DFT-r2SCAN run on Ti2CrB2 [P4/mbm] finished: volume of the conventional unit cell = 106.2 Å³, number of atoms in the cell = 10
PET-OMat-S (machine-learned potential) run on orthorhombic Ni2SSe [Cmmm] finished: volume of the conventional unit cell = 278.1 Å³, number of formula units Z = 4